DFT results

rhombohedral SnTe by r2SCAN+rVV10 → crystal density 6.40 g/cm^3, E_compound − E_competing phases -40 meV/atom, cohesive energy 3.27 eV atom⁻¹; vs observed: SnTe (Fm-3m): cohesive energy 568 kJ/mol (heats of formation); SnTe (NaCl type, Fm-3m): density 6.43 g/cm³